First-principles data

| Compound | Space group | Method | Result |
|---|---|---|---|
| rhombohedral CsGeBr<sub>3</sub> | R3m | r2SCAN+rVV10 | DOS-weighted average of E − E<sub>VBM</sub> over occupied Br 4p states -3.33 eV |
| tetragonal ScNiIrSi<sub>2</sub> | I-4m2 | r2SCAN | nearest-neighbour spacing d(Si–Si) 2.31 Å; distance between the nearest iridium and silicon atoms 2.33 Å; distance between the nearest nickel and silicon atoms 2.33 Å; distance between the nearest scandium and silicon atoms 2.96 Å |